[hybrid DFT (HSE06)] TiIr2Sn (I4/mmm): unit cell volume = 124.4 Å³, number of atoms in the cell = 8
[DFT (r2SCAN)] LiLaPdSn (F-43m): unit cell volume = 337.3 Å³, number of formula units Z = 4
[HSE06+D3] Ti5Ge3 (P63/mcm): unit cell volume (16 atoms) = 240.0 Å³
[DFT (PBEsol)] YScO3 (Pmn21): unit cell volume = 228.6 Å³, number of formula units Z = 4
[r²SCAN+U] BaHfO2(O2) (P42/mmc): unit cell volume = 157.3 Å³, number of formula units Z = 2, volume per atom = 13.11 Å³
[MACE-MPA-0 (machine-learned potential)] La2Fe3CoAs2N2 (Cm): unit cell volume = 286.7 Å³, number of atoms in the cell = 20
[optB88-vdW] In5GaSb3As3 (Cm): unit cell volume (24 atoms) = 775.0 Å³
[r²SCAN+rVV10] InSiTe3 (C2/m): unit cell volume = 633.0 Å³, number of atoms in the cell = 20, volume per atom = 31.65 Å³
[DFT (r2SCAN)] LaZn2 (Imma): unit cell volume = 264.5 Å³, number of formula units Z = 4, volume per atom = 22.04 Å³
[PET-OMat-S (machine-learned potential)] LaAlGe (P4/nmm): unit cell volume (Z = 2) = 139.8 Å³
[MACE-MPA-0 (machine-learned potential)] ScRuCo2C (P4/mmm): unit cell volume = 59.40 Å³, number of atoms in the cell = 5
[DFT (r2SCAN)] Cs2LiPO4 (Cmc21): unit cell volume = 567.0 Å³, number of formula units Z = 4
[rigid-ion Morse (force field)] NiO (R-3m): unit cell volume (hexagonal axes, 6 atoms) = 55.16 Å³
[DFT (r2SCAN)] BaMgIn3 (I4mm): unit cell volume = 296.8 Å³, number of atoms in the cell = 10
[SG4] Sc2PSe (C2/m): unit cell volume = 149.9 Å³, number of atoms in the cell = 8, volume per atom = 18.74 Å³
[DFT-LDA] MgCu2-type HfMo2: unit cell volume = 412.1 Å³, number of formula units Z = 8
[MACE-MPA-0 (machine-learned potential)] Cs6AuCuO2 (P-6m2): unit cell volume = 394.4 Å³, number of formula units Z = 1
[PET-OMAD-S (machine-learned potential)] Ag3CuSn2 (Immm): unit cell volume (Z = 2) = 225.5 Å³
[SCAN+rVV10] CrP (Cmcm): unit cell volume (8 atoms) = 92.62 Å³
[DFT (PBEsol)] Pb4Sn2Mg2Te3S5 (P1): unit cell volume (16 atoms) = 431.6 Å³, volume per atom = 26.98 Å³
[r²SCAN+U] Cs2PbNiF6 (Fm-3m): unit cell volume (40 atoms) = 718.0 Å³, volume per atom = 17.95 Å³
[BEEF-vdW] HfTe3 (P21/m): unit cell volume = 245.7 Å³, number of atoms in the cell = 8
[DFT (r2SCAN)] Ba2Mg2SiGe (Pmc21): unit cell volume = 337.0 Å³, number of formula units Z = 2
[BEEF-vdW] AuCu3 (I4/mmm): unit cell volume = 111.6 Å³, number of formula units Z = 2, volume per atom = 13.95 Å³
[DFT-LDA] Ge2Sn4Se5Te (P3m1): unit cell volume = 300.3 Å³, number of atoms in the cell = 12
[MACE-MPA-0 (machine-learned potential)] TiTaSi2 (R-3m): unit cell volume (hexagonal axes, 12 atoms) = 195.8 Å³
[PET-MAD-S 1.6 (machine-learned potential)] GaAlBN3 (P3m1): unit cell volume = 55.42 Å³, number of formula units Z = 1, volume per atom = 9.236 Å³
[DFT (r2SCAN)] RhTe (P63/mmc): unit cell volume (4 atoms) = 79.92 Å³, volume per atom = 19.98 Å³
[DFT (PBEsol)] SrAuO2 (R-3m): unit cell volume (hexagonal axes, Z = 3) = 233.6 Å³
[DFT (r2SCAN)] ZrNb5 (Cmmm): unit cell volume = 225.0 Å³, number of formula units Z = 2
[DFT (r2SCAN)] Sr2GdOsO6 (C2/m): unit cell volume (20 atoms) = 282.2 Å³
[DFT (PBE)] RbVO3 (Pbcm): unit cell volume = 369.6 Å³, number of formula units Z = 4